First-principles data

When CsCl-type NH4Cl (P-43m, cubic) is calculated with r2SCANh, the unit cell volume is 56.22 Å³, the number of formula units Z is 1 and the volume per atom is 9.370 Å³.

When ZnCu6Si (zinc copper silicide) (P-6m2, hexagonal) is calculated with r²SCAN, the unit cell volume is 93.78 Å³ and the number of atoms in the cell is 8.

We ran r2SCAN+rVV10 on Ta2Nb2Mn (I4/mmm) and found that its volume of the conventional unit cell is 162.9 Å³ and its number of atoms in the cell is 10.

When the W-V compound WV (Pm-3m, cubic) is calculated with r2SCAN+rVV10, the volume of the unit cell is 28.62 Å³ and the number of atoms in the cell is 2.

We ran MACE-MPA-0 (machine-learned potential) on Rb2NaAs (rubidium sodium arsenide) (Cmcm, orthorhombic) and found that its unit cell volume (Z = 4) is 596.6 Å³.

When CSi11 (P3m1, trigonal) is calculated with GGA-PBE, the unit-cell volume (12 atoms) is 225.6 Å³ and the volume per atom is 18.80 Å³.

We ran MACE-MPA-0 (machine-learned potential) on ordered Zr0.25Hf0.75O2 (P-4m2, tetragonal) and found that its conventional cell volume (12 atoms) is 173.3 Å³ and its volume per atom is 14.44 Å³.

When ordered Sc0.25In0.25Ga0.5N (R-3m, rhombohedral) is calculated with r²SCAN, the conventional cell volume (hexagonal axes, 24 atoms) is 257.6 Å³ and the volume per atom is 10.73 Å³.

We ran r²SCAN on Ti2BiSb3 (Fmm2) and found that its volume of the unit cell (Z = 4) is 535.8 Å³.

When NaBO2 (R-3c, rhombohedral) is calculated with GGA-PBEsol, the conventional cell volume (hexagonal axes) is 783.4 Å³ and the number of atoms in the cell is 72.

When the Mg-Rh compound MgRh3 (Imm2, orthorhombic) is calculated with r²SCAN, the conventional cell volume is 113.0 Å³ and the number of formula units Z is 2.

We ran PBE+U on ordered Cs0.5K0.5VF4 (P4/nmm, tetragonal) and found that its cell volume is 393.8 Å³ and its number of atoms in the cell is 24.